Simulation summary

DFT (r2SCAN) run on CaLaNiFeO6 (space group Pc) finished: cell volume V (20 atoms) = 219.2 Å³
r2SCAN+rVV10 run on chalcopyrite CdSnP2 (space group I-42d) finished: cell volume V (Z = 4) = 403.5 Å³
r2SCAN+rVV10 run on RaThBr6 (space group Cmme) finished: cell volume V (Z = 4) = 1093 Å³
DFT (r2SCAN) run on Cu2InAlO4 (space group P-3m1) finished: cell volume V = 94.08 Å³, number of formula units Z = 1